Computed values

Task: estimate the r²SCAN result for BiSc3(BO3)4 (R32, no. 155) (remark: has imaginary modes; without LO-TO splitting).
Answer: highest Γ-point phonon frequency 1270 cm⁻¹

Task: estimate the r2SCAN+rVV10 result for ordered Mg0.5Zn0.5Te (P-4m2, no. 115) (remark: without LO-TO splitting).
Answer: highest Γ-point phonon frequency 280 cm⁻¹